{"compound": "cubic LiScRhSb", "space_group": "F-43m", "method": "DFT-PBEsol", "hole effective mass (harmonic mean over directions) [m₀]": 0.375, "G_Hill [GPa]": 62.10, "aggregate Young's modulus Y (VRH) [GPa]": 158.8, "C11 [GPa]": 170.6, "C12 [GPa]": 94.23}
{"compound": "rhombohedral Ge5Si2", "space_group": "R3m", "system": "at 1.5 GPa", "method": "GFN1-xTB (tight binding)", "remark": "doubtful: the gap is so narrow that the bands may be inverted", "hole effective mass (harmonic mean over directions) [m₀]": 0.091}
{"compound": "monoclinic HgZn2S3", "space_group": "C2", "method": "DFT-PBEsol", "hole effective mass (harmonic mean over directions) [m₀]": 0.507, "G_Hill [GPa]": 29.66, "aggregate Young's modulus Y (VRH) [GPa]": 77.00, "Voigt-Reuss-Hill Poisson ratio ν_VRH": 0.298, "vL (polycrystal) [km s⁻¹]": 4.085}
{"compound": "rhombohedral Sc2ZnGeO6", "space_group": "R3", "method": "r2SCAN+D3(BJ)-ATM", "hole effective mass (harmonic mean over directions) [m₀]": 1.573}
{"compound": "monoclinic Al3GaBP5", "space_group": "Cm", "method": "DFT (r2SCAN)", "hole effective mass (harmonic mean over directions) [m₀]": 0.306, "G_Hill [GPa]": 61.83, "aggregate Young's modulus Y (VRH) [GPa]": 153.3, "mixing enthalpy with respect to Imm2 Al3B2P5 and Imm2 Al3Ga2P5 [meV atom⁻¹]": 18.89, "Voigt-Reuss-Hill Poisson ratio ν_VRH": 0.240, "empirically predicted hardness HV [GPa]": 9.336}
{"compound": "trigonal Li2Ta2SeS3", "space_group": "P3m1", "method": "DFT (LDA)", "hole effective mass (harmonic mean over directions) [m₀]": 0.598}
{"compound": "CB4Cl6O", "space_group": "R3m", "system": "+3% shear strain between [0001] and [11-20]", "method": "PBEsol+D3(BJ)", "remark": "doubtful", "hole effective mass (harmonic mean over directions) [m₀]": 4.188}
{"compound": "PbGeSi4N8", "space_group": "I-4", "system": "+3% shear strain between [100] and [001]", "method": "mBJ", "remark": "doubtful", "hole effective mass (harmonic mean over directions) [m₀]": 1.596}